Task: estimate the r2SCAN result for amorphous In52Sn28Zn20 oxide (remark: a learned potential made the glass).
Answer: total dielectric constant (electronic + ionic) 14.471

Q: What does r2SCAN give for ZrSn2O6 [P-31m]?
A: The αe is 1.50, the polaron binding energy E_pol (electron) is 118 meV, the polaron effective mass m*p (electron) is 0.54 m₀ and the mean energy of the longitudinal polar phonons is 77 meV.

Q: What does r2SCAN+rVV10 give for ordered Cd₀.₂₅Zn₀.₇₅Se [No. 215]?
A: The modulus of rigidity is 24 GPa and the elastic modulus (E) is 65 GPa.

Q: What does PBEsol give for Ag₂InScO₄ [No. 164]?
A: The volume per atom is 14 Å³ per atom.

Task: estimate the r2SCAN result for Na₃Pt₇B₂ [No. 166].
Answer: volume per atom 16 Å³ per atom

Task: estimate the r2SCAN result for Mo₂Pt₉Zn [No. 123].
Answer: unscreened plasma frequency 3.23 eV, Fermi-surface rms average of vF 2.83 ×10⁵ m/s, ρ0λ product 15.8 ×10⁻¹⁶ Ω m², lowest free-carrier plasma energy 2.43 eV, largest intraband plasma frequency 3.56 eV and electrical resistivity times electron mean free path (ρ·λ) for transport along the best axis 13.3 ×10⁻¹⁶ Ω m²

Task: estimate the r2SCAN result for Sc₂H₄S [No. 166].
Answer: Sc 3d PDOS at EF (states/eV/Sc atom) 0.022, H 1s PDOS at EF (states/eV/H atom) 0.00 and S 3p PDOS at EF (states/eV/S atom) 0.001

Q: What does vdW-DF2 give for Mo₂WRu₃Ni₆ [No. 12] (-2.4% equibiaxial strain in (001))?
A: The volume per atom is 13 Å³ per atom.